DFT results

Formula; Symmetry; Theory; Remark; Result
Mn2PdCo5; R3m, #160; DFT-PBEsol; -; "unit cell volume (hexagonal axes, 24 atoms) 264.6 Å³; volume per atom 11.03 Å³"
TaSr3O5; P21, #4; DFT-r2SCAN; -; conventional cell volume (36 atoms) 578.9 Å³
Be4Hf2O; P-6m2, #187; DFT-r2SCAN; -; "conventional cell volume 82.32 Å³; number of atoms in the cell 7; volume per atom 11.76 Å³"
Os2MgSr3O9; P-3m1, #164; DFT-r2SCAN; -; conventional cell volume (15 atoms) 184.5 Å³
SnAg2BeTeS3; P1, #1; DFT-HSE06; -; "unit cell volume 186.5 Å³; number of formula units Z 1; volume per atom 23.32 Å³"
HgTe; P63/mmc, #194; DFT-r2SCAN; doubtful: it relaxed to a cell whose proportions differ from the given one's by over 8%; "unit-cell volume 146.2 Å³; number of formula units Z 2; volume per atom 36.54 Å³"
Li2BC; R3m, #160; DFT-PBEsol; -; cell volume V (hexagonal axes, 12 atoms) 118.2 Å³
Pb2STe; P4/mmm; WC; -; "unit cell volume 119.1 Å³; number of atoms in the cell 4"
NbPtGe; P-6m2; DFT-r2SCAN; -; unit cell volume (3 atoms) 47.91 Å³
ZnHgSeS; P3m1, #156; Stillinger-Weber (force field); -; "cell volume 96.04 Å³; number of formula units Z 1; volume per atom 24.01 Å³"
HgPdO3; Cmmm; DFT-r2SCAN; -; "unit cell volume 250.2 Å³; number of atoms in the cell 20"
Sc2SnSiO7; Cm; MACE-MPA-0 (machine-learned potential); -; "unit cell volume 292.5 Å³; number of atoms in the cell 22; volume per atom 13.29 Å³"
Co4As4SeS3; R3; DFT-PBEsol; -; unit cell volume (hexagonal axes, 36 atoms) 511.1 Å³
Ti2SrPbO6; P4mm, #99; DFT-PBEsol; -; unit cell volume (Z = 1) 120.0 Å³
Zn2HgTe3; I-4m2, #119; DFT-PBEsol; -; "volume of the unit cell 360.4 Å³; number of atoms in the cell 12"
CuZr4Si; P4/mcc, #124; DFT-r2SCAN; -; "unit cell volume 231.5 Å³; number of formula units Z 2"
TcMnAs; Pnma; DFT-r2SCAN; -; unit-cell volume (Z = 4) 185.4 Å³
YC12; Fm-3m, #225; OFR2; -; "unit cell volume 381.1 Å³; number of atoms in the cell 52"
Ni4Pd3Cu; R-3m, #166; DFT-r2SCAN; -; "unit-cell volume (hexagonal axes, Z = 3) 303.0 Å³; volume per atom 12.62 Å³"
BaReF6; R-3m; SevenNet-0 (machine-learned potential); -; unit cell volume (hexagonal axes, 24 atoms) 371.8 Å³
In2Sr; P63/mmc, #194; DFT-r2SCAN; -; "unit cell volume 178.7 Å³; number of formula units Z 2; volume per atom 29.79 Å³"
TiZn2O4; Imma, #74; DFT-PBEsol; -; "cell volume 300.3 Å³; number of formula units Z 4; volume per atom 10.73 Å³"
B-Ta2O5; C2/c, #15; PET-MAD-S 1.6 (machine-learned potential); -; "conventional cell volume 334.3 Å³; number of atoms in the cell 28; volume per atom 11.94 Å³"
Sn4Ag3LiBa2; P-4m2, #115; BEEF-vdW; -; "unit-cell volume (10 atoms) 282.1 Å³; volume per atom 28.21 Å³"